Simulation summary

compound, space group, theory, result
Bi3LiS5, "C2/m, #12", r2SCAN, energy above the hull (EAH) 0.0 meV atom⁻¹; energy of cohesion 3.20 eV/atom; density 6.00 g cm⁻³; ΔE_f with SOC -0.512 eV/atom
NaTlCuI3, P21/m, r²SCAN+rVV10, energy above the hull (EAH) 33 meV atom⁻¹; energy of cohesion 2.77 eV/atom; density 5.52 g cm⁻³; ΔE_f with SOC -0.732 eV/atom
C14H10O5, P-1, r²SCAN+rVV10, energy above the hull (EAH) 232 meV atom⁻¹; energy of cohesion 5.34 eV/atom; density 1.68 g cm⁻³
NiAgF3, "Cmcm, #63", r²SCAN+U, energy above the hull (EAH) 7 meV atom⁻¹; density 6.15 g cm⁻³